Calculated properties

cubic FeMoTi6 (space group Pm-3) | LAK | computed energy band gap 0.0 eV